First-principles data

r2SCAN meta-GGA predicts that the aluminum gallium arsenide Al2GaAs3 (R3) has a lowest optical phonon at the zone centre (negative if imaginary) of 70.72 cm⁻¹, a mean electronic relative permittivity of 9.088 and a long-wavelength refractive index (mean over directions) of 3.015.
r²SCANh gives the magnesium palladium sulfide Mg15PdS16 (I4/mmm) (NSP calculation) a density of 2.90 g/cm³.
r²SCAN+rVV10 shifted to the HSE06 gap predicts that the radium holmium silver sulfide RaHoAgS3 (C2/m) (remark: 4f levels left out) has a theoretical onset above band gap of 0.70 eV, an onset of direct absorption at 10 per μm of 3.52 eV, a direct absorption at 589 nm of 0.011 per μm and an efficiency of an ideal solar cell 0.5 μm thick by direct absorption of 10.8 %.
r²SCAN+rVV10 with HSE06 band edges predicts that In2Se3-tet/MoSe2 bilayer (remark: this method failed a lab check: barrier for holes) has a hole barrier from the lower sheet into the upper of -0.127 eV.